Simulation summary

crystal	space group	case	functional	remark	result
monoclinic Zn$_{3}$InGaO$_{6}$	No. 8	-	r²SCAN	-	volume 12 Å³ per atom
hexagonal Ti$_{5}$Si$_{3}$O	No. 193	-	r²SCAN	-	electron phonon coupling lambda 0.28; three lowest branches share of lambda 10 %; superconducting temperature 0.00 K; superconducting temperature anisotropic 0.00 K; Sommerfeld coefficient with phonon enhancement 12 mJ/(K² mol of formula units); states of both spins at Fermi level 0.45 per eV per atom
monoclinic Sn$_{6}$S$_{3}$Te$_{2}$Se	No. 8	-	HSE	doubtful: the reference from which the result counts may be unsound	energy of mixing from Sn2STe and Sn2SSe in the Cm structure 1.062 meV/atom
hexagonal ScCoAl	No. 189	-	r²SCAN	-	colour CIELAB (L*) 80; colour CIELAB (a*) -2; colour CIELAB (b*) 0.00; colour CIELAB (C*) 2
monoclinic Ca$_{3}$Ni$_{2}$Si$_{4}$	No. 12	-	r²SCAN	-	wavelength (dip in reflectance) 420 nm; reflectance (dip in reflectance) 32 %
alphaII-vanadyl phosphate	-	-	r2SCAN+rVV10	-	elastic constant (C11) 235 GPa; elastic constant (C12) 11.8 GPa; elastic constant (C13) 8.1 GPa; elastic constant (C33) 46.2 GPa; elastic constant (C44) 27.4 GPa; elastic constant (C66) 78.8 GPa
dyscrasite (Ag$_{3}$Sb)	No. 25	-	PBEsol + SOC	-	plasma energy (a) 6.7 eV; plasma energy (b) 6.8 eV; plasma energy (c) 5.5 eV
MgBeSn2P4	I-4	-	r²SCAN	-	electron Frohlich coupling 0.209; electron polaron binding 9.2 meV; electron polaron mass 0.28 m_e; hole Frohlich coupling 0.272; hole polaron binding 12 meV; hole polaron mass 0.44 m_e
trigonal YLuH$_{2}$ClI$_{3}$	No. 156	2 + 2 superlattice	r2SCAN+D3(BJ)	-	hole mass (harmonic mean over directions) 1.618 m_e
tetragonal ordered Cd$_{0.2}$Zn$_{0.8}$Se	No. 119	-	r²SCAN	signs depend on the cell's orientation	ions' part of the Pockels coefficient (r51) 0.46 pm/V; ions' part of the Pockels coefficient (r13) 0.24 pm/V
triclinic La$_{2}$ZnCrO$_{6}$	No. 2	-	HSE	-	electronic permittivity 5.17; refractive index 2.27; birefringence 0.116; reflectance below the gap 0.152; electronic polarisability 16.6 Å³ per formula unit
rhombohedral AlB$_{3}$As$_{4}$	No. 160	+3% uniaxial strain along [1-100]	GFN1-xTB (tight binding)	-	volume 15 Å³ per atom
tetragonal Fe$_{4}$Zn	No. 87	-	r²SCAN	-	magnetisation 2.04 T; spin polarisation at Fermi level -48 %
tetragonal CuHg$_{3}$O$_{4}$	No. 81	-	r2SCAN+U	-	bulk modulus 60 GPa
cubic AgCo$_{2}$Te$_{4}$	No. 227	-	r²SCAN	-	field gradient Vzz (Ag) 0.00 ×10²¹ V/m²; field gradient Vzz (Co) -0.70 ×10²¹ V/m²; field gradient's asymmetry (Co) 0.00; quadrupole coupling size (Co) 7.13 MHz; highest NQR line (Co) 1.53 MHz; field gradient Vzz (Te) 5.28 ×10²¹ V/m²
MnFe7	Im-3m	-	r²SCAN	-	unscreened plasma energy of free electrons 5.69 eV; lowest plasmon 9.00 eV; plasmonic quality −ε1/ε2 at 633 nm 0.01; sunlight absorbed by an opaque piece 40 %; daylight through a 10 nm film 29 %; mean interband ε2 from 800 to 2500 nm 21
Ir3Ga2Al	P4/mmm	-	r²SCAN	-	interband ε2 (0.5 eV) 32; interband ε2 (0.75 eV) 29; interband ε2 (1 eV) 29; interband ε2 (1.25 eV) 23; interband ε2 (1.5 eV) 21; interband ε2 (2 eV) 16
tetragonal Al$_{2}$CS	No. 122	antisite S on the Al sublattice	r2SCAN with HSE06 band edges	-	zero phonon line (electron capture at charge +1) 1.39 eV; relaxation energy (electron capture at charge +1) 0.49 eV; mean phonon energy (electron capture at charge +1) 59 meV; classical barrier to nonradiative capture (electron capture at charge +1) 0.42 eV; emission peak if radiative (electron capture at charge +1) 0.90 eV; emission width at 300 K (electron capture at charge +1) 0.44 eV
(100) A15 Nb$_{3}$Te surface	-	Nb termination above Nb$_{2}$Te	r²SCAN	-	work function 3.7 eV
CuAgIn2Se2Te2	P1	-	PBEsol+D3	-	volume 28 Å³ per atom
hexagonal ErPdPb	No. 189	-	r²SCAN	-	unscreened plasma energy of free electrons 3.22 eV; least unscreened plasma energy over polarisations 1.78 eV; lowest plasmon 13.34 eV; plasmonic quality −ε1/ε2 at 633 nm 0.02; sunlight absorbed by an opaque piece 43 %; daylight through a 10 nm film 26 %
cubic Zn$_{4}$P$_{6}$ON$_{12}$	No. 217	vacancy on the Zn sublattice	HSE	-	transition level above valence band (+2/-1) 0.76 eV; transition level below conduction band (+2/-1) 3.88 eV; transition level above valence band (-1/-2) 1.21 eV; transition level below conduction band (-1/-2) 3.43 eV
monoclinic Au$_{5}$Ge$_{2}$Sb$_{2}$	No. 12	Mössbauer signal from 121Sb nuclei	r²SCAN	-	isomer shift against InSb (Sb) -2.43 mm/s; quadrupole coupling (Sb) -4.90 mm/s; field gradient Vzz (Sb) 11.2 ×10²¹ V/m²; field gradient's asymmetry (Sb) 0.15
wurtzite aluminum nitride	-	Ti dopant on an Al site neighboring H in an interstitial position	HSE	-	binding energy (positive if they attract) (Ti_Al(+1) + H_i(+1) → Ti_Al–H_i(+2)) -0.59 eV; binding energy (positive if they attract) (Ti_Al(+1) + H_i(-1) → Ti_Al–H_i(0)) 1.33 eV; binding energy (positive if they attract) (Ti_Al(0) + H_i(-1) → Ti_Al–H_i(-1)) 0.72 eV; binding energy (positive if they attract) (Ti_Al(-1) + H_i(-1) → Ti_Al–H_i(-2)) 0.09 eV
monoclinic ScSe$_{2}$	No. 12	at 300 K	r²SCAN	-	median free path (heat carriers) 29 nm; median speed (heat carriers) 2.5 km/s; median lifetime (heat carriers) 10 ps
rhombohedral Co$_{3}$Al$_{3}$Si	No. 166	-	r²SCAN	-	shear modulus 103 GPa; Young's modulus 258 GPa; Poisson ratio 0.25; density 5.47 g/cm³; hydrostatic bulk modulus 172 GPa; universal anisotropy index 0.35
tetragonal Na2ZnGeS4	I-4	-	r²SCAN	-	nearest neighbours (Ge–S) 2.22 Å; nearest neighbours (Zn–S) 2.33 Å; nearest neighbours (Na–S) 2.73 Å
amorphous Ge35As17Se48	-	-	r2SCAN+rVV10	a learned potential made the glass	electronic dielectric constant 9.96; static dielectric constant 15.7
half-Heusler TbNiSb	-	conduction-band electrons	r2SCAN + SOC	The undoped crystal's own electrons and holes change the coefficient by 10 μV/K or more up to 10¹⁹ per cm³ at 600 K and up to 10²⁰ at 900 K, and the second set's often at heavier doping and lower temperature too. Those values, of which some even have their sign reversed, hang on the gap, and on giving electrons and holes the same relaxation time. In the DFT code and without spin-orbit coupling, HSE06 gives these bands a gap of 0.47 eV	highest power factor over relaxation time (300 K) 23 ×10¹⁰ W/(m K² s); highest power factor over relaxation time (600 K) 58 ×10¹⁰ W/(m K² s); highest power factor over relaxation time (900 K) 97 ×10¹⁰ W/(m K² s)
tetragonal ordered BeSn$_{0.5}$Ge$_{0.5}$P$_{2}$	No. 121	temperature: 300	Boltzmann equation in PET-MAD, on a structure that the potential relaxed and DFT didn't	-	share of the lattice thermal conductivity that is tunnelling between modes at 300 K by the Boltzmann equation in a learned potential 0.22 %; share of the heat-carrying phonons' scattering that is by four-phonon collisions at 300 K by the Boltzmann equation in a learned potential 5.7 %; free path beyond which half of the heat is carried at 300 K by the Boltzmann equation in a learned potential 277.4 nm; lattice thermal conductivity along a at 300 K by the Boltzmann equation in a learned potential 46.99 W/(m K); lattice thermal conductivity along b at 300 K by the Boltzmann equation in a learned potential 46.99 W/(m K); lattice thermal conductivity along c at 300 K by the Boltzmann equation in a learned potential 27.12 W/(m K)
(001) orthorhombic ordered KCd$_{0.5}$Zn$_{0.5}$P surface	No. 59	-	r²SCAN	-	surface energy 0.6 J/m²
perovskite MnVO3	Pnma	-	r2SCAN+U shifted to the HSE06 gap	-	refractive index at 589 nm (along a) 3.16; refractive index at 589 nm (along b) 2.76; refractive index at 589 nm (along c) 2.92